| Formula | Symmetry | Method | Volume of the unit cell (14 atoms) [Å³] |
|---|---|---|---|
| Co4Ni3 | Immm, #71 | MEAM (force field) | 154.4 |